CaYCu2 (Amm2) was studied in r²SCAN, where its imaginary part of the interband dielectric function at 3 eV equals 5.7 and its imaginary part of the interband dielectric function at 5 eV equals 3.8.
GaCu2ErSr2O7 (Ima2, orthorhombic) was studied in r²SCAN (remark: 4f levels left out), where its E above hull equals 2 meV/atom, its ρ_calc equals 6.49 g/cm3 and its total magnetic moment without the 4f contribution equals 0.00 μB per formula unit.
Within r²SCAN, CuLaP2 (Fmm2, orthorhombic) is found to have a small-sphere absorption in water over the 400–700 nm range of 9.4 μm²/μm³ and a small-sphere absorption in water over the 700–1350 nm range of 5.0 μm²/μm³.
Te substituting for Se in CeSeH (P63/mmc) (1 in 8) was studied in PBEsol+SOC, where its net spin magnetisation per cell equals 7.45 Bohr magnetons, its maximum site-projected spin moment equals 0.846 Bohr magnetons and its maximum absolute m_orb over all atomic sites equals 0.812 Bohr magnetons.
Al4Nb2Zr (I4/mmm, tetragonal) was studied in r²SCAN, where its imaginary part of the interband dielectric function at 3 eV equals 14 and its imaginary part of the interband dielectric function at 5 eV equals 11.
In3GaP3As (Cm) was studied in evGW@r2SCAN, where its calculated smallest direct gap equals 1.233 eV.
Within r2SCAN with spin–orbit coupling, GaCoV (P-62m, hexagonal) is found to have a local orbital moment on V for spin quantisation along the c axis of -0.011 Bohr magnetons and an orbital moment per V atom (M ∥ a) of -0.008 Bohr magnetons.
Within r²SCAN, VAu4 (I4/m) is found to have an E_f of -0.09 eV atom⁻¹.